Computed values

Compound & Symmetry & System & Functional & Remark & Result & experiment \\
\hline
t-zirconia & - & - & r²SCAN & - & linear pressure coefficient of E$_g$ 4.2 meV/GPa; theoretical bandgap volume deformation potential α$_V$ -0.77 eV; theoretical rate of change of the minimum vertical gap with the natural logarithm of volume -1.05 eV; inverse volume compressibility 182 GPa & ZrO2 (phase not stated): bulk modulus 212 GPa \\
CaHf4S8 & R-3m & - & r²SCAN & - & real part of the dielectric constant at a wavelength of 633 nm 4.7; imaginary relative permittivity (2nk) at 633 nm 0.18 & - \\
Sc4TiAl3 & P4/mmm & - & r²SCAN & - & reflectivity at 450 nm 51 %; reflectivity at 550 nm 54 %; reflectivity at 633 nm 58 %; reflectivity at 650 nm 58 % & - \\
SnLiTe$_2$ & R$\bar{3}$m & (10$\bar{1}$7) surface plane & r²SCAN & - & electron work function 4.6 eV & - \\
Cs3NaAu2P2 & Pm & - & r²SCAN+rVV10 shifted to the HSE06 gap & - & RI (long-wavelength limit) 2.71; electronic part of the relative permittivity (ε$_{el}$) 7.33; index of refraction at 589 nm 3.34; birefringence in the long-wavelength limit 0.529; Δn at 589 nm 1.354; threshold energy for direct absorption of 1 per micrometer 1.40 eV & - \\
AgBaP & I4$_1$md & - & r²SCAN+rVV10 & - & DOS effective mass m$_d$* of the conduction band 0.12 m₀; N$_c$ at room temperature 1e+18 cm⁻³; energy offset of the second conduction band from the first 1.17 eV; m$_h$* 0.46 m₀; hole density-of-states effective mass 2.6 m₀; valence band effective density of states N$_v$ at room temperature 1e+20 cm⁻³ & - \\
amorphous TiO$_2$ & - & Zn dopant on a Ti site & HSE06 & this method failed its lab check; a learned potential made the glass & site-to-site spread (1σ) of the (0/-1) transition level above the valence band maximum 0.32 eV; site-to-site spread (1σ) of the (-1/-2) transition level above the valence band maximum 0.18 eV; site-to-site spread (1σ) of the (0/-2) transition level above the valence band maximum 0.17 eV & - \\
TiN(001) in contact with LiTaO$_3$(10$\bar{1}$0) & - & - & r²SCAN+rVV10 with HSE06 band edges & - & φ$_{Bn}$ 0.706 eV & - \\
IrY$_6$Ge$_2$ & P$\bar{6}$2m & - & r²SCAN & - & Ge atomic magnetic moment μ(Ge) -0.06 μ_B & - \\
InPd$_5$Mn$_4$ & Pmmm & - & r²SCAN & - & n(Mn 3d) per atom summed over filled states 5.4; centroid of the occupied Mn 3d PDOS (E$_F$ = 0) -3.76 eV; n(Pd 4d) per atom summed over filled states 9.4; centroid of the occupied Pd 4d PDOS (E$_F$ = 0) -3.64 eV; n(In 5s) per atom summed over filled states 1.1; centroid of the occupied In 5s PDOS (E$_F$ = 0) -6.71 eV & - \\
Sn3S2Se4 & P3m1 & - & mBEEF & - & effective mass of electrons 0.42 m₀ & - \\
Ba2YScS5 & Cmc21 & electrons & r²SCAN with spin–orbit coupling & - & thermopower S with 1e+18 carriers/cm³ at 600 K -524 μV K⁻¹; thermopower S with 1e+19 carriers/cm³ at 600 K -328 μV K⁻¹; thermopower S with 1e+20 carriers/cm³ at 600 K -151 μV K⁻¹ & - \\
Al$_2$Ag$_2$TeS$_3$ & C2 & - & r²SCAN & - & n(Ag 4d) per atom summed over filled states 9.9; barycentre of the filled part of the Ag 4d band referenced to the valence band edge E$_v$ -2.93 eV; n(Al 3p) per atom summed over filled states 1.7; n(Te 5s) per atom summed over filled states 1.7; barycentre of the filled part of the Te 5s band referenced to the valence band edge E$_v$ -10.73 eV; n(Te 5p) per atom summed over filled states 4.6 & - \\
Mg2Zn4Se5Te & P3 & - & PBEsol & - & elastic constant C$_{33}$ 95.29 GPa; elastic constant C$_{44}$ 17.59 GPa; maximum phonon frequency at Γ (simulation cell) 288.3 1/cm; ν$_H$ 0.332; speed of sound (longitudinal, polycrystalline) 4.212 km/s; polycrystalline transverse sound velocity 2.111 km/s & - \\
HgMgSi$_2$P$_4$ & I$\bar{4}$ & Si on the Mg site, in the growth that favours it most & r²SCAN with HSE06 band edges & - & formation energy for E$_F$ in the middle of the band gap 1.03 eV & - \\
In$_5$La$_3$S$_{12}$ & Ia$\bar{3}$d & - & r²SCAN+rVV10 & - & formation energy relative to the convex hull 6 meV/atom; energy of cohesion 4.58 eV per atom; density 4.58 g/cm³ & - \\